Computed values

Q: What does DFT (PBEsol) give for Sr<sub>2</sub>NiTaO<sub>6</sub> in #225 (ferromagnetic configuration)?
A: The electronic DOS in a window of about ±0.4 eV centered on the Fermi energy is 0.175 states/eV per atom, the spin polarization P close to the Fermi level is 76.35 % and the largest single-site spin moment (m<sub>max</sub>) is 0.801 Bohr magnetons.

Task: estimate the BEEF-vdW result for V<sub>3</sub>Cu<sub>2</sub> in #139.
Answer: electronic DOS in a window of about ±0.4 eV centered on the Fermi energy 0.828 states/eV per atom

Q: What does DFT (PBEsol) give for a La<sub>Ca</sub><sup>0</sup> center in CaMg<sub>5</sub>La<sub>2</sub> in #12 (32 atoms/cell)?
A: The electronic DOS in a window of about ±0.4 eV centered on the Fermi energy is 0.868 states/eV per atom.

Q: What does DFT (r2SCAN) give for a Cu<sub>Ru</sub> center (site 4 of 10) in MoRu<sub>5</sub>Co in #156 (3.33% Cu doping)?
A: The electronic DOS in a window of about ±0.4 eV centered on the Fermi energy is 0.943 states/eV per atom, the spin polarization P close to the Fermi level is -3.94 % and the largest single-site spin moment (m<sub>max</sub>) is 1.812 Bohr magnetons.

Task: estimate the hybrid DFT (HSE06) result for Sc<sub>8</sub>Pt<sub>4</sub>Cu<sub>2</sub>ZnCd in #10 (-2.4% (001) biaxial strain, out-of-plane dimension fixed).
Answer: electronic DOS in a window of about ±0.4 eV centered on the Fermi energy 0.446 states/eV per atom, strain energy 18.47 meV atom⁻¹ and average of the two in-plane principal stresses (tension taken as positive) -7.248 GPa

Task: estimate the DFT (r2SCAN) result for Pd3InSn2 in P6/mmm (P6/mmm order with 30% unlike pairs).
Answer: electronic DOS in a window of about ±0.4 eV centered on the Fermi energy 0.444 states/eV per atom

Q: What does hybrid DFT (HSE06) give for an Ag<sub>Au</sub> center in PtPd<sub>2</sub>Au in #12 (substituted fraction x = 1/9)?
A: The electronic DOS in a window of about ±0.4 eV centered on the Fermi energy is 0.839 states/eV per atom.

Task: estimate the DFT (r2SCAN) result for an In<sub>Zn</sub> center (8-fold site) in Ca<sub>2</sub>Zn<sub>3</sub>Ga<sub>4</sub>Sn in #21 (substituted fraction x = 1/9).
Answer: electronic DOS in a window of about ±0.4 eV centered on the Fermi energy 0.234 states/eV per atom

Task: estimate the hybrid DFT (HSE06) result for an Y<sub>Sc</sub> center in Sc<sub>2</sub>MoGa<sub>5</sub> in #107 (substituted fraction x = 1/8).
Answer: electronic DOS in a window of about ±0.4 eV centered on the Fermi energy 0.327 states/eV per atom

Q: What does revTPSS give for TiCo2CuAlGa in Pmm2 (Pmm2 order with 0% unlike pairs)?
A: The electronic DOS in a window of about ±0.4 eV centered on the Fermi energy is 0.587 states/eV per atom.

Task: estimate the r²SCAN+rVV10 result for a Vac<sub>Al</sub><sup>0</sup> center (site 4 of 4) in MnAl<sub>5</sub> in #11 (36 atoms/cell).
Answer: electronic DOS in a window of about ±0.4 eV centered on the Fermi energy 0.399 states/eV per atom, spin polarization P close to the Fermi level -20.17 %, net spin magnetisation per cell 13.27 Bohr magnetons and largest single-site spin moment (m<sub>max</sub>) 2.785 Bohr magnetons

Q: What does PBEsol+SOC give for Cu<sub>2</sub>Co<sub>8</sub>In<sub>5</sub>Ga in #139?
A: The electronic DOS in a window of about ±0.4 eV centered on the Fermi energy is 1.046 states/eV per atom, the largest single-site spin moment (m<sub>max</sub>) is 1.106 Bohr magnetons and the largest orbital moment magnitude on any atom is 0.108 Bohr magnetons.